Simulation summary

Crystal  Symmetry  Case  Theory  Result
calcium iridium antimonide Ca6IrSb2  P-62m  121Sb Mössbauer spectrum  r2SCAN+rVV10  isomer shift against InSb (Sb) 1.44 mm/s
Pb5MnSb2O11  Cmcm  121Sb Mössbauer spectrum  r2SCAN  isomer shift against InSb (Sb) 7.58 mm/s; quadrupole coupling (Sb) 1.23 mm/s; field gradient Vzz (Sb) -2.82 ×10²¹ V/m²; field gradient's asymmetry (Sb) 0.50
Li2Ga3SbO8  R-3m  121Sb Mössbauer spectrum  r2SCAN  isomer shift against InSb (Sb) 7.67 mm/s; quadrupole coupling (Sb) 2.85 mm/s; field gradient Vzz (Sb) -6.51 ×10²¹ V/m²; field gradient's asymmetry (Sb) 0.00
Ag2SbAsTe4  P2/m  121Sb Mössbauer spectrum  r2SCAN+rVV10  isomer shift against InSb (Sb) -5.59 mm/s; quadrupole coupling (Sb) -0.19 mm/s
cesium cadmium aluminum antimonide CsCdAlSb2  Cmme  121Sb Mössbauer spectrum  r2SCAN+rVV10  isomer shift against InSb (Sb) 0.01 mm/s; quadrupole coupling (Sb) -4.97 mm/s; field gradient Vzz (Sb) 11.3 ×10²¹ V/m²; field gradient's asymmetry (Sb) 0.09
vanadium aluminum antimonide V6AlSb  Pm-3  121Sb Mössbauer spectrum  r2SCAN  isomer shift against InSb (Sb) 3.27 mm/s; quadrupole coupling (Sb) 0.00 mm/s
lanthanum palladium platinum antimonide La2Pd2Pt5Sb  P4/mbm  121Sb Mössbauer spectrum  r2SCAN  isomer shift against InSb (Sb) 0.92 mm/s; quadrupole coupling (Sb) -5.71 mm/s; field gradient Vzz (Sb) 13.0 ×10²¹ V/m²; field gradient's asymmetry (Sb) 0.00
Sr2ZnSbAs  P21/m  121Sb Mössbauer spectrum  r2SCAN+rVV10  isomer shift against InSb (Sb) 1.07 mm/s; quadrupole coupling (Sb) -3.39 mm/s; field gradient Vzz (Sb) 7.73 ×10²¹ V/m²; field gradient's asymmetry (Sb) 0.69
PrPtSb  P63mc  121Sb Mössbauer spectrum  r2SCAN  isomer shift against InSb (Sb) 2.02 mm/s; quadrupole coupling (Sb) 3.23 mm/s; field gradient Vzz (Sb) -7.36 ×10²¹ V/m²; field gradient's asymmetry (Sb) 0.00